Calculated properties

We ran DFT (r2SCAN) on indium tellurate (P321) (T = 300 K) and found that its 50% quantile of the κ_L-weighted phonon frequency distribution is 53 cm^-1 and its 90% quantile of the κ_L-weighted phonon frequency distribution is 118 cm^-1.